DFT results

Crystal	Space group	Functional	Result
Pd15PtZn4	P4/mmm, no. 123	r²SCAN	bare intraband plasma frequency ħω_p 4.62 eV; minimum unscreened ħω_p over polarizations 4.13 eV; plasmonic figure of merit −ε′/ε″ at 633 nm 0.67; solar energy absorption of an opaque layer 29 %; visible light transmittance of a 10 nm film 25 %; hyperbolic bandwidth 0.00 eV
RhPdSi	F-43m, no. 216	r²SCAN	bare intraband plasma frequency ħω_p 6.38 eV; lowest plasmon energy 13.79 eV; plasmonic figure of merit −ε′/ε″ at 633 nm 0.23; solar energy absorption of an opaque layer 39 %; visible light transmittance of a 10 nm film 27 %; average interband contribution to Im(ε) in the 800–2500 nm range 15